Computed values

formula; symmetry; functional; theoretical minimum direct band gap [eV]; theoretical band gap including spin-orbit coupling [eV]; theoretical minimum direct band gap with spin-orbit coupling [eV]
perovskite SrHfS3; Pnma; DFT-HSE06; 2.32; 2.22; 2.22